Task: estimate the r2SCAN with HSE06 band edges result for the V_Ca defect in Ca₂Mg₂GeSi [P4mm] (lattice site 1a (0 0 0), growth environment most favourable for its incorporation).
Answer: energy of formation for net charge 0 with the electron chemical potential at the VBM 1.48 eV, energy of formation for net charge -1 with the electron chemical potential at the VBM 1.49 eV and energy of formation for net charge -2 with the electron chemical potential at the VBM 1.54 eV

Task: estimate the r2SCAN meta-GGA result for V9S8 [P1].
Answer: hydrostatic pressure coefficient of the energy gap -29.0 meV/GPa, calculated derivative of the band gap with respect to ln V 1.87 eV, calculated dE_g^dir/d ln V 1.55 eV, logarithmic volume derivative of the magnetic moment 1.46 and bulk modulus of elasticity 64.4 GPa

Q: What does r2SCAN with HSE06 band edges give for the Si_S defect in Ga₂SiS [I4̄2d]?
A: The reorganisation energy λ for electron capture by a centre of charge -1 is 0.21 eV, the mean phonon energy Eph for capture of an electron by the -1 charge state is 31 meV and the lower-bound Huang-Rhys factor for capture of an electron by the defect with charge -1 is 6.6.

Task: estimate the r2SCAN+rVV10 result for C₁₀H₁₀F₆N₂PPd [P1̄].
Answer: energy offset between the first and second valence bands 0.45 eV